Simulation summary

According to MS-B86bl, TiVAs (#189) has a net moment of 0.4 μB per atom. According to r2SCAN+rVV10, CsAgHfSe3 (Cmcm) has a net moment of 0.0 μB per atom. According to DFT (PBEsol), V8O15 (#2) (+2.25% uniaxial strain parallel to [010]) (remark: doubtful: the smearing may have much effect on the result) has a net moment of 0.4 μB per atom. At the DFT (r2SCAN) level, Bi2IrO6 (#136) shows a net moment of 0.0 μB per atom. At the DFT (r2SCAN) level, VW4 (#87) shows a net moment of 0.0 μB per atom. At the HSE12 level, NbMo2Se4Te2 (P-6m2) shows a net moment of 0.1 μB per atom. At the AM05 level, Fe2Ni (#71) shows a net moment of 1.9 μB per atom. At the DFT (r2SCAN) level, CaDy16HfSe7S20 (Cm) (remark: 4f moments left out) shows a net moment of 0.0 μB per atom. According to r2SCAN+rVV10, La3ScAs4 (#166) has a net moment of 0.0 μB per atom. According to rVV10, CeNi2Al3 (P6/mmm) has a net moment of 0.0 μB per atom. According to r2SCAN+U, Li4CuNi3O8 (#12) has a net moment of 0.1 μB per atom. According to r2SCAN+U, BiMnNbO5 (P-1) has a net moment of 0.0 μB per atom. At the MS-PBEl level, FeOsRhGe (#216) shows a net moment of 1.1 μB per atom. At the hybrid DFT (HSE06) level, CaB2C2 (I4/mcm) shows a net moment of 0.0 μB per atom. According to r2SCAN+U, Li2FeF4 (#5) has a net moment of 0.0 μB per atom. According to r2SCAN+U+rVV10, HgFeBr4 (#112) has a net moment of 0.0 μB per atom.